Simulation summary

[RPBE] Ni₃CoSi₄ in P2₁/m, face: (2 1 0) (remark: on (210)): potential of zero charge (RPBE) = 0.12 V, electrochemical double layer capacitance per unit area at the RPBE level = 16.8 μF/cm²